Simulation summary

SrY4In5 (space group No. 123)
functional: r2SCAN
atomic volume: 28 Å³ per atom